Calculated properties

[r²SCAN] Ba8AgGa2 [No. 12]: volume dependence of the magnetic moment, ∂ln m/∂ln V = 1.30, bulk modulus (K) = 13.5 GPa
[HSE12s] AlGaTe3 [No. 9], -2% (100) biaxial strain: min. optical phonon freq. at Γ (imag. as negative) = 38.86 cm-1
[r2SCAN+rVV10] AgIn3As2S2 (001) surface [No. 115]: surface ionization potential = 5.92 eV
[r²SCAN] AgBiSeF2 [No. 63]: electron density-of-states effective mass = 0.54 m0, effective density of states for electrons at T = 300 K = 9.8e+18 per cm³, splitting between the lowest and second-lowest conduction bands = 0.18 eV, valence-band hole effective mass = 0.62 m0, hole density-of-states effective mass = 0.83 m0, 300 K effective density of valence-band states NV = 1.9e+19 per cm³
[r2SCAN+U] CaZnFe(AsO4)2(O2) [No. 2]: shear modulus = 37.3 GPa, E-modulus = 94.8 GPa, Poisson's ratio (μ) = 0.27, volumetric mass density = 4.25 g cm⁻³, bulk modulus (K) = 62.9 GPa, universal anisotropy index A^U = 1.4
[r²SCAN] Y4GaSe2S [No. 10]: Drude plasma energy ħΩ_p = 3.64 eV, r.m.s. Fermi speed = 5.77 ×10⁵ m/s, resistivity–mean free path product (ρλ) = 22.9 ×10⁻¹⁶ Ω m², minimum plasma frequency = 3.32 eV, maximum Drude plasma frequency = 3.90 eV, resistivity × MFP along the best axis = 20.8 ×10⁻¹⁶ Ω m²
[r2SCAN+rVV10] MgAu (110) [Pm-3m] on top of SmSF (001) [P4/nmm] (remark: this method failed a lab check: work of separation): work per unit area to separate the interface into two free surfaces = 0.687 J m⁻²
[r2SCAN+U] NaBaCrF6 [No. 149]: modulus of the barium nuclear quadrupole coupling e²Qq/h = 30.7 MHz, highest Ba NQR frequency = 15.3 MHz, Vzz at the Cr nucleus = 0.037 ×10²¹ V/m², asymmetry parameter η of the Cr EFG tensor = 0.00, modulus of the chromium nuclear quadrupole coupling e²Qq/h = 0.135 MHz, highest Cr NQR frequency = 0.068 MHz
[r²SCAN] Y3SbP2 [P-3m1]: single-crystal elastic constant C11 = 140 GPa, single-crystal elastic constant C12 = 40.7 GPa, single-crystal elastic constant C13 = 55.9 GPa, single-crystal elastic constant C33 = 139 GPa, single-crystal elastic constant C44 = 67.7 GPa, single-crystal elastic constant C14 = 17.9 GPa
[HISS] BaPb2 [Pnma]: calculated band gap = 0.20 eV
[HSE06] diamond cubic Si [Fd-3m], Al on Si's site next to interstitial C (remark: Al_Si–C_i can rearrange into a lower defect): E_bind ((Al(Si)-C(i)) (q = 0) formed from Al(Si) (q = -1) + C(i) (q = +1), positive if bound) = 1.00 eV, E_bind ((Al(Si)-C(i)) (q = -1) formed from Al(Si) (q = -1) + C(i) (q = 0), positive if bound) = 0.53 eV
[r²SCAN] CsO3 [No. 4]: formation energy = -0.59 eV atom⁻¹